First-principles data

crystal  symmetry  functional  result
C₂₄H₃₀N₈NiO₁₂  P1̄, triclinic  r2SCAN+rVV10  E_hull 350 meV per atom; atomisation energy per atom 4.68 eV atom⁻¹; DOS(EF) 0.12 per eV per atom; unrenormalized Sommerfeld coefficient γ0 21.0 mJ/(mol K²); theoretical density 1.70 g/cc
Sr₂Pt₂Sn  Immm, orthorhombic  r²SCAN  E_hull 31 meV per atom; atomisation energy per atom 4.57 eV atom⁻¹; DOS(EF) 0.53 per eV per atom; unrenormalized Sommerfeld coefficient γ0 6.25 mJ/(mol K²); theoretical density 9.05 g/cc; formation energy per atom including spin-orbit coupling -0.891 eV atom⁻¹